compound; symmetry; case; theory; remark; result
Ag2O4SiZn; I-4; free carriers (electrons); HSE06+SOC; -; "300 K Seebeck coefficient when doped to 1e+18 carriers per cubic centimeter -362 uV/K; 300 K Seebeck coefficient when doped to 1e+19 carriers per cubic centimeter -176 uV/K; 300 K Seebeck coefficient when doped to 1e+20 carriers per cubic centimeter -51 uV/K"
Br6Fe2I2Na; P-1; -; r2SCAN+U+rVV10; -; "computed smallest direct band-gap energy Eg,dir 0.95 eV; computed band gap including spin-orbit coupling 0.54 eV"
RhSbSe; P213; T = 600 K; r2SCAN meta-GGA; -; "wavenumber below which modes carry 50% of the heat in a polycrystal with 100 nm grains 78 1/cm; wavenumber below which modes carry 90% of the heat in a polycrystal with 100 nm grains 168 1/cm"
LaLi2Te4Y; P2/m; -; TASK; -; orientationally averaged effective hole mass (harmonic average) 0.658 m_0
γ-N3Nb4; -; -; r2SCAN meta-GGA; without LO-TO splitting; maximum zone-center phonon frequency (no LO-TO splitting) 606 1/cm
Ga-1212 (Cu2GaO7Sr2Y); -; (310) surface, Cu termination above Ga, from the bulk band edges; HSE06 hybrid DFT; -; CBM depth below vacuum 2.2 eV
AlK2O4Sc; I-4; -; r2SCAN meta-GGA; -; computed band-gap energy 4.5 eV
CrB-type ScSi; Cmcm; -; r2SCAN meta-GGA; -; "elastic constant C11 184 GPa; elastic constant C12 46.5 GPa; elastic constant C13 78.0 GPa; elastic constant C22 249 GPa; elastic constant C23 32.2 GPa; elastic constant C33 219 GPa"